DFT results

Calculations on C7H6P2 (#4) with HSE06+D3 yield a unit cell volume (30 atoms) of 369.7 Å³.
With HSE06, we obtain for Ca2AgO3 (#2) a unit cell volume (12 atoms) of 165.6 Å³.
Calculations on AgZn2O(BO3) (#14) with HSE06 yield a unit cell volume of 449.6 Å³ and a number of atoms in the cell of 32.
With r2SCAN, we obtain for AgCu3Se2 (#12) a unit cell volume (24 atoms) of 418.9 Å³.
Calculations on alpha-quartz SiO2 (P3121) with PBE yield a unit cell volume of 120.3 Å³ and a number of atoms in the cell of 9.
With r2SCAN, we obtain for B2 PrCd a unit cell volume of 58.00 Å³ and a number of formula units Z of 1.
Calculations on antiperovskite Lu3AlC (#221) with LDA yield a unit cell volume (Z = 1) of 100.0 Å³.
With N12, we obtain for CdSc2InN (#123) a unit cell volume (Z = 1) of 88.94 Å³ and a volume per atom of 17.79 Å³.
With AM05, we obtain for chalcopyrite silver gallium telluride a unit cell volume of 493.2 Å³, a number of atoms in the cell of 16 and a volume per atom of 30.83 Å³.
With bond-order (force field), we obtain for CdZnTe2 (#31) a unit cell volume of 244.6 Å³ and a number of formula units Z of 2.
With PET-OMat-S (machine-learned potential), we obtain for ScTaInC (#187) a unit cell volume of 135.4 Å³ and a number of atoms in the cell of 8.
With PBEsol, we obtain for Ba2SrRu3O9 (#166) a unit cell volume (hexagonal axes) of 591.2 Å³ and a number of atoms in the cell of 45.
Calculations on LaInTe (#129) with PET-OMat-S (machine-learned potential) yield a unit cell volume of 188.7 Å³, a number of formula units Z of 2 and a volume per atom of 31.45 Å³.
Calculations on C8H9N3O2S2 (P-1) with r2SCAN+D3(BJ) yield a unit cell volume of 479.2 Å³, a number of formula units Z of 2 and a volume per atom of 9.983 Å³.
With PBE0, we obtain for Li2TiSiO5 (lithium titanium silicate) (#62) a unit cell volume (Z = 4) of 364.0 Å³.
Calculations on LiEu2AlSi2 (#72) with r2SCAN yield a unit cell volume of 529.4 Å³, a number of atoms in the cell of 24 and a volume per atom of 22.06 Å³.
Calculations on InGaAs2 (#156) with PET-MAD-S 1.6 (machine-learned potential) yield a unit cell volume (4 atoms) of 102.6 Å³.
With HSE06, we obtain for Na2TeO4 (sodium tellurate) (#74) a unit cell volume (28 atoms) of 370.2 Å³ and a volume per atom of 13.22 Å³.
Calculations on BaZnOS (barium zinc oxysulfide) (#63) with r2SCAN+D4 yield a unit cell volume (16 atoms) of 309.0 Å³ and a volume per atom of 19.31 Å³.
With PBE, we obtain for GdOsB2 (Pnma) a unit cell volume (16 atoms) of 203.2 Å³.
Calculations on CaThIr (#62) with r2SCAN+rVV10 yield a unit cell volume (Z = 4) of 316.8 Å³.
With AM05, we obtain for K2Sb2STe2Se (P1) a unit cell volume of 291.0 Å³, a number of formula units Z of 1 and a volume per atom of 36.37 Å³.
Calculations on BaMgSe2 (Pmmn) with PBEsol yield a unit cell volume of 223.8 Å³ and a number of atoms in the cell of 8.
Calculations on Cu3I2ClBr6 (C2/m) with SOGGA yield a unit cell volume of 601.9 Å³ and a number of atoms in the cell of 24.
Calculations on ScGaAl2O6 (#146) with MACE-MPA-0+D3(BJ) (machine-learned potential) yield a unit cell volume (hexagonal axes, Z = 3) of 288.3 Å³ and a volume per atom of 9.610 Å³.
Calculations on CaRuNiSi2 (I-4m2) with MACE-MPA-0 (machine-learned potential) yield a unit cell volume of 162.8 Å³, a number of formula units Z of 2 and a volume per atom of 16.28 Å³.
Calculations on K2HOBr (P21/m) with WC yield a unit cell volume (10 atoms) of 224.6 Å³.
Calculations on Al4AsBi3 (#215) with OFR2 yield a unit cell volume (8 atoms) of 233.3 Å³.
With r2SCAN+rVV10, we obtain for NaPbLaCl6 (#174) a unit cell volume (Z = 1) of 218.7 Å³.
Calculations on GaGe2Bi (#122) with r2SCAN+rVV10 yield a unit cell volume of 434.4 Å³, a number of atoms in the cell of 16 and a volume per atom of 27.15 Å³.
Calculations on In3AuSn (#8) with MACE-MPA-0 (machine-learned potential) (remark: doubtful: it relaxed to a cell whose proportions differ from the given one's by over 8%) yield a unit cell volume (Z = 2) of 257.9 Å³.
With r2SCAN, we obtain for LaY3In4O12 (#6) a unit cell volume (Z = 1) of 264.4 Å³ and a volume per atom of 13.22 Å³.